Computed values

V2AlNa3O8 (space group P-3m1) / r²SCAN / EFG V_zz (Al) -0.26 ×10²¹ V/m² / asymmetry parameter of the electric field gradient at Al 0.00 / magnitude of e²qQ/h at the Al site 0.932 MHz / highest pure quadrupole resonance frequency of aluminum 0.280 MHz / EFG V_zz (V) -4.71 ×10²¹ V/m² / asymmetry parameter of the electric field gradient at V 0.00
Rb2GeSb2 (space group Ibam) / LDA / mean atomic volume 37.4 Å3/atom